DFT results

1. PtAuTe4 (P2/m), (100) surface plane: r2SCAN+rVV10 surface energy 0.3 J/m2
2. RbIn2NpI6 (R3): r2SCAN+rVV10 energy above hull 70 meV/atom, cohesive energy 3.04 eV/atom, density 4.65 g/cm³, formation energy with spin-orbit coupling -1.021 eV/atom
3. VSnSe2Te2 (P2/m): rVV10 (remark: not the ground state) formation energy -0.3 eV/atom
4. Al5O6(BO3) (Cmc21): derived from the RPA on the volume (on r2SCAN's orbitals) density by the RPA 2.901 g/cm³ [measured: density 2.92 g/cm³ (ceramic, 99% dense)]